[r2SCAN meta-GGA] lithium manganese sulfide (LiMn2S4) (No. 10): hull distance = 24 meV per atom, E_coh = 3.81 eV per atom, density of states at the Fermi level = 0.21 per eV per atom, bare linear specific-heat coefficient γb = 3.50 mJ/(mol K²), crystal density = 3.22 g/cm³
[r2SCAN meta-GGA] rhodium gallium antimonide (RhGaSb) (No. 216): hull distance = 118 meV per atom, E_coh = 4.05 eV per atom, density of states at the Fermi level = 0.38 per eV per atom, bare linear specific-heat coefficient γb = 2.64 mJ/(mol K²), crystal density = 8.50 g/cm³, formation energy per atom including spin-orbit coupling = -0.436 eV per atom
[PBEsol+DMFT] zirconium ruthenium silicide (ZrRuSi) (No. 129): Sommerfeld coefficient γ = 3.492 mJ/(mol K²)
[PBEsol+DMFT] ZrNbNiP (P21/m): Sommerfeld coefficient γ = 9.400 mJ/(mol K²)
[r2SCAN+rVV10] vacancy-ordered double perovskite TiRb2Br6: CV,m at 50 K = 127.8 J/(mol K), CV,m at 100 K = 181.8 J/(mol K), CV,m at 200 K = 210.6 J/(mol K), CV,m at 298 K = 217.8 J/(mol K), CV,m at 600 K = 223.2 J/(mol K), CV,m at 1000 K = 224.1 J/(mol K)
[r2SCAN meta-GGA] Y4InSi3 (Pmm2): hull distance = 44 meV per atom, E_coh = 4.90 eV per atom, density of states at the Fermi level = 0.53 per eV per atom, bare linear specific-heat coefficient γb = 9.92 mJ/(mol K²), crystal density = 4.93 g/cm³
[r2SCAN meta-GGA] lanthanum magnesium platinum phosphide (La2MgPt3P4) (No. 115): hull distance = 123 meV per atom, E_coh = 5.15 eV per atom, density of states at the Fermi level = 0.29 per eV per atom, bare linear specific-heat coefficient γb = 6.9 mJ/(mol K²), crystal density = 9.06 g/cm³, formation energy per atom including spin-orbit coupling = -1.125 eV per atom
[r2SCAN meta-GGA] intermetallic HfFe6Ga6 (No. 71): hull distance = 0.0 meV per atom, E_coh = 4.20 eV per atom, density of states at the Fermi level = 0.37 per eV per atom, bare linear specific-heat coefficient γb = 11.2 mJ/(mol K²), crystal density = 8.60 g/cm³, formation energy per atom including spin-orbit coupling = -0.246 eV per atom